{"formula": "BiCaBr2", "sg": "R-3m, rhombohedral", "xc": "rev-vdW-DF2", "magnetic moment per formula unit [μB]": 0.00}
{"formula": "Al2ScBO2", "sg": "P-3m1, trigonal", "xc": "r2SCAN meta-GGA", "magnetic moment per formula unit [μB]": 0.00}
{"formula": "Sc6GeS5", "sg": "C2/m", "xc": "r2SCAN meta-GGA", "magnetic moment per formula unit [μB]": 0.00}
{"formula": "Ac2NiO4", "sg": "I4/mmm", "xc": "r²SCAN+U", "magnetic moment per formula unit [μB]": 0.00}
{"formula": "InMn", "sg": "P6/mmm, hexagonal", "xc": "MS1", "remark": "another spin order may be lower", "magnetic moment per formula unit [μB]": 3.67}
{"formula": "KMnO2", "sg": "Pmmn", "xc": "r²SCANh", "magnetic moment per formula unit [μB]": 0.00}
{"formula": "MnCdS2", "sg": "Cm, monoclinic", "xc": "GGA-PBEsol", "remark": "another spin order may be lower", "magnetic moment per formula unit [μB]": 5.0}
{"formula": "CrMoCN", "sg": "R3m", "xc": "RPBE", "remark": "other calculations of this phase find no net moment", "magnetic moment per formula unit [μB]": 1.26}
{"formula": "Os2PbO2Cl6", "sg": "Immm, orthorhombic", "xc": "r²SCAN+rVV10", "magnetic moment per formula unit [μB]": 0.00}
{"formula": "Cd6Cs2As5", "sg": "R3m, rhombohedral", "xc": "r2SCAN meta-GGA", "magnetic moment per formula unit [μB]": 0.00}
{"formula": "cubic MnRb2F6", "xc": "optB88-vdW+U", "magnetic moment per formula unit [μB]": 3.00}
{"formula": "Mn3Ga", "sg": "P63/mmc", "xc": "rMGGAC", "remark": "not the ground state; doubtful: the cells may be in different spin or electronic states, so their differences needn't come from the stated change", "magnetic moment per formula unit [μB]": 8.54}
{"formula": "WFe2Si", "sg": "P3m1, trigonal", "xc": "r2SCAN meta-GGA", "magnetic moment per formula unit [μB]": 0.21}
{"formula": "L12 Pt3Cr", "sg": "Pm-3m, cubic", "xc": "DFT-LDA", "magnetic moment per formula unit [μB]": 2.57}
{"formula": "Heusler Pd2ZrAl", "sg": "Fm-3m", "xc": "r2SCAN meta-GGA", "magnetic moment per formula unit [μB]": 0.00}
{"formula": "ThPt", "sg": "Cmcm", "xc": "r2SCAN meta-GGA", "magnetic moment per formula unit [μB]": 0.00}
{"formula": "Hf4TiV", "sg": "Amm2", "xc": "r²SCAN+rVV10", "remark": "another spin order may be lower", "magnetic moment per formula unit [μB]": 3.03}
{"formula": "Gd6O7Se2", "sg": "P-3m1, trigonal", "xc": "GGA-PBE", "magnetic moment per formula unit [μB]": 0.00}
{"formula": "CoBO3", "sg": "C2/c, monoclinic", "xc": "r2SCAN meta-GGA", "magnetic moment per formula unit [μB]": 0.00}
{"formula": "In2FeSc6", "sg": "P-62m, hexagonal", "xc": "r2SCAN meta-GGA", "magnetic moment per formula unit [μB]": 1.12}
{"formula": "Sc2Fe3CoO9", "sg": "Cm, monoclinic", "xc": "r²SCAN+U", "magnetic moment per formula unit [μB]": 1.00}
{"formula": "FeAg3P2O8", "sg": "C2/m, monoclinic", "xc": "PBE+U", "magnetic moment per formula unit [μB]": 0.00}
{"formula": "Bi2MgO6", "sg": "P42/mnm", "xc": "r²SCAN+rVV10", "magnetic moment per formula unit [μB]": 0.00}
{"formula": "Tm2Ir9B6", "sg": "P6/mmm", "xc": "r2SCAN meta-GGA", "remark": "4f moments left out", "magnetic moment per formula unit [μB]": 0.00}
{"formula": "ZnMn2K3F9", "sg": "P4/mmm, tetragonal", "xc": "r2SCAN meta-GGA", "magnetic moment per formula unit [μB]": 0.00}
{"formula": "CoLiCs2F6", "sg": "R-3m, rhombohedral", "xc": "HSE06 hybrid DFT", "remark": "another spin order may be lower", "magnetic moment per formula unit [μB]": 4.0}
{"formula": "Sn2La2O5", "sg": "P-4m2, tetragonal", "xc": "r²SCAN+rVV10", "magnetic moment per formula unit [μB]": 0.00}
{"formula": "Cd5CuO6", "sg": "P31m, trigonal", "xc": "PBE+U", "remark": "another spin order may be lower", "magnetic moment per formula unit [μB]": 1.00}
{"formula": "VTiO4", "sg": "P-42_1m, tetragonal", "xc": "PBE+U", "remark": "other calculations of this phase find no net moment", "magnetic moment per formula unit [μB]": 1.00}
{"formula": "MnNiF6", "sg": "R-3", "xc": "r2SCAN meta-GGA", "magnetic moment per formula unit [μB]": 5.00}
{"formula": "V3Mn2Fe", "sg": "Cmmm", "xc": "r2SCAN meta-GGA", "magnetic moment per formula unit [μB]": 1.13}
{"formula": "AlZr4N2", "sg": "P6_3/mmc, hexagonal", "xc": "r2SCAN meta-GGA", "remark": "the magnetic order is undecided", "magnetic moment per formula unit [μB]": 0.6}